Computed values

Compound	Space group	System	Method	Remark	Lowest charge at which the defect is stable [e]
rutile SnO2	P42/mnm	vacancy of O next to a vacancy of Sn	DFT-HSE06	v_O–v_Sn can rearrange into a lower defect; shallow levels aren't counted	-2
cadmium telluride (CdTe)	-	defect pair of As substituting for Te and a Te vacancy	DFT-HSE06	the host may rearrange around As_Te–v_Te(-1); shallow levels aren't counted	-1